{"formula": "Sn6Ni2Co5Sb", "sg": "No. 191", "xc": "r²SCAN", "remark": "the magnetic order is undecided", "total magnetic moment per formula unit [μB]": 0.03}
{"formula": "LiZnVO4", "sg": "Ima2", "xc": "r²SCAN", "magnetic moment [μB per formula unit]": 0.00}